Calculated properties

Mg3WO6 in R-3, Al on Mg's site / r2SCAN with HSE06 band edges / number of singly occupied orbitals in the +1 charge state 0.00 / number of singly occupied orbitals in the 0 charge state 1
rhombohedral InSe, point defect As_{Se}, site 3a at 0 0 0.28 / r2SCAN+rVV10 with HSE06 band edges / number of singly occupied orbitals in the 0 charge state 1 / number of singly occupied orbitals in the -1 charge state 0.00
sapphire (Al₂O₃), point defect Wᵢ / r2SCAN with HSE06 band edges / number of singly occupied orbitals in the +6 charge state 0.00 / number of singly occupied orbitals in the +5 charge state 1 / number of singly occupied orbitals in the +2 charge state 2 / number of singly occupied orbitals in the +1 charge state 1 / number of singly occupied orbitals in the 0 charge state 0.00 / number of singly occupied orbitals in the -2 charge state 0.00